* YNiF5 (space group C2/c, no. 15): r2SCAN+U elastic stiffness C44 39.2 GPa, elastic stiffness C55 69.3 GPa, elastic stiffness C66 22.2 GPa, elastic stiffness C15 68.9 GPa, elastic stiffness C25 -22.6 GPa, elastic stiffness C35 -21.4 GPa
* Ti3Mn (space group Immm, no. 71): DFT (PBEsol) volume 14.7 A^3/atom
* Rb3NaMn2O8 (space group P-3m1, no. 164): r2SCAN+U volume 16.9 A^3/atom
* CaAu2F12 (space group P-4m2): r2SCAN+rVV10 electron effective mass 1.90 m₀
* molybdenum sulfoselenide (space group P-3m1, no. 164), T/K = 600: r2SCAN+rVV10 κL along a in a single 100 nm grain 19 W/m-K, b-axis κph within one 100 nm crystallite 19 W/m-K, lattice thermal conductivity along the c axis within a single 100 nm grain 0.47 W/m-K
* Pt4AlSi3 (space group Pm): DFT (r2SCAN) (remark: metallic, and in good metals electrons carry most of the heat) Pugh's ductility index (B/G) 2.35, longitudinal sound velocity 4.91 km s⁻¹, vt 2.56 km s⁻¹, average sound velocity 2.86 km s⁻¹, θ_Debye 344 K, minimum phonon thermal conductivity 0.91 W/m-K
* ZnIn4As4Te (space group I-4, no. 82): hybrid DFT (HSE06) computed band gap 0.64 eV
* CaLaRu (space group P4/mmm, no. 123), (2 1 0)-oriented surface: DFT (r2SCAN) (remark: perhaps lowered by a distortion) surface energy per unit area 0.50 J m-2
* CoAu (space group P4/nmm): DFT (PBEsol) lowest zone-center optical phonon frequency (negative if imaginary) 64.39 1/cm
* M-type lutetium orthotantalate (space group C2/c, no. 15), ε_biax = -0.8% in the (001) plane: PET-MAD-S 1.6 (machine-learned potential) strain energy Es 1.316 meV per atom, mean biaxial stress (tension positive) -2.243 GPa
* HfNb6Mo2 (space group C2/m, no. 12), (1 0 0)-oriented surface, film 9.8 angstroms in thickness: hybrid DFT (HSE06) computed band gap 0.00 eV
* Ba24Cr7MoO48 (space group Cm, no. 8): DFT (r2SCAN) incompressibility 37 GPa
* Fe5Rh4Pd (space group P4/mmm, no. 123): DFT (r2SCAN) interband contribution to ε2 at 0.5 eV 37, interband contribution to ε2 at 0.75 eV 28, interband contribution to ε2 at 1 eV 24, interband contribution to ε2 at 1.25 eV 19, interband contribution to ε2 at 1.5 eV 18, interband contribution to ε2 at 2 eV 27
* cassiterite (stannic oxide), Ti interstitial defect: r2SCAN with HSE06 band edges (remark: further charges may be stable) zero-phonon transition energy for hole capture by the q = +3 defect 2.08 eV
* Y4GeS3 (space group R-3m): DFT (r2SCAN) interband contribution to ε2 at 0.5 eV 14, interband contribution to ε2 at 0.75 eV 28, interband contribution to ε2 at 1 eV 31, interband contribution to ε2 at 1.25 eV 13, interband contribution to ε2 at 1.5 eV 7.5, interband contribution to ε2 at 2 eV 6.4
* AuSn4As2 (space group P-1): r2SCAN+rVV10 DOS at EF with SOC 0.39 per eV per atom